LaSe2 (P2_1/c) by r2SCAN => unit cell volume (Z = 4) 316.4 Å³
LuCuCoP2 (I-4m2) by MACE-MPA-0 (machine-learned potential) => volume of the conventional unit cell 138.5 Å³, number of formula units Z 2